Calculated properties

- monoclinic ZrNpCe2N4 [P2/m]: r2SCAN meta-GGA unsigned on-site spin magnetic moment (Np, w/ SOC) 2.50 μB
- hexagonal Sr3Si5 [P-62m]: r2SCAN meta-GGA partial DOS of Sr 4d states at EF per eV and Sr atom 0.43, partial DOS of Si 3p states at EF per eV and Si atom 0.25
- amorphous Hf93Ti7 oxide: r²SCAN+rVV10 (remark: a learned potential made the glass; this method failed its lab check; its conductivities tend to be low) AF thermal conductivity at 300 K 0.850 W m-1 K-1, 300 K thermal diffusivity 0.334 mm²/s
- monoclinic Sn3Pb3Se5Te [C2/m]: r2SCAN meta-GGA lattice parameter a 13.77 angstrom, b 6.183 angstrom, lattice constant c 8.709 angstrom, calculated density 7.080 g/cc, mean nearest-neighbor separation 3.045 angstrom, conventional unit cell angle β 108.3 deg